Calculated properties

## B2K3Nb2O12Os (space group No. 46)
r²SCAN results
total magnetic moment per formula unit: 0.00 μB

## In3S4Se2Tl3 (space group No. 166)
r²SCAN results
magnetic moment: 0.00 μB/formula unit

## FeSc2TaS6 (space group I-4m2)
r2SCAN+rVV10 results
remark: the magnetic order is undecided
net magnetic moment: 0.00 μB/formula unit

## CoO4V (space group No. 63)
r2SCAN+rVV10 results
net moment per formula unit: 0.00 μB

## LiN3Ti2 (space group No. 63)
r²SCAN results
magnetic moment: 0.00 μB per formula unit

## thortveitite (scandium disilicate) (space group No. 12)
r²SCAN results
magnetic moment per formula unit: 0.00 μB

## Pt2Rb (space group No. 227)
r²SCAN results
magnetic moment: 0.00 μB/formula unit

## MnSn4 (space group I4/mmm)
r²SCAN results
magnetic moment: 3.5 μB per formula unit

## IrTi2V2 (space group No. 139)
r²SCAN results
magnetic moment: 0.00 μB per formula unit

## BaZrN2 (space group P4/nmm)
r²SCAN results
magnetic moment: 0.00 μB per formula unit

## KIn2F8 (space group C2/m)
r²SCAN results
net moment: 1.00 μB per formula unit

## CrCu4Ni15 (space group No. 123)
r²SCAN results
magnetic moment: 7.6 μB/formula unit

## MnNa2O4Y (space group No. 15)
r2SCAN+U results
net magnetic moment per formula unit: 0.00 μB

## BeMoO4 (space group F-43m)
r²SCAN results
net moment: 0.00 μB per formula unit

## MgPt12Tm3 (space group No. 123)
r²SCAN results
remark: 4f moments left out
magnetic moment: 0.00 μB per formula unit

## TaCrSi3C5 (space group P3m1)
PBEsol results
remark: another spin order may be lower
net moment: 1.52 μB/formula unit